LaPtSb in No. 156 was studied in r2SCAN+rVV10, where its La 5d projected DOS at the Fermi level (states/eV per La atom) equals 0.66, its La 4f projected DOS at the Fermi level (states/eV per La atom) equals 0.049, its Pt 5d projected DOS at the Fermi level (states/eV per Pt atom) equals 0.084, its Sb 5s projected DOS at the Fermi level (states/eV per Sb atom) equals 0.008 and its Sb 5p projected DOS at the Fermi level (states/eV per Sb atom) equals 0.16. YScO3 in No. 148 (T/K = 600) was studied in r2SCAN, where its phonon frequency below which 50% of the heat is carried for a grain size of 100 nm equals 85 cm-1 and its phonon frequency below which 90% of the heat is carried for a grain size of 100 nm equals 270 cm-1. Na3Y3HfS8 in No. 166 was studied in HSE06, where its theoretical E_g (direct) equals 2.91 eV, its theoretical SOC-corrected band gap equals 2.85 eV and its theoretical lowest direct bandgap including spin-orbit interaction equals 2.85 eV. The nickel 2p core state in Ca2Ni7 in No. 166 (reference: NiAl, in space group 221) was studied in r2SCAN, where its binding energy below the Fermi energy equals 852.06 eV, its XPS chemical shift equals -0.74 eV, its initial-state core-level shift equals -0.30 eV and its BE shift due to core-hole screening equals -0.45 eV.